When CoCu2Sn (space group P4/mmm) is calculated with GGA-PBE, the total magnetic moment is 0.36 μB per formula unit.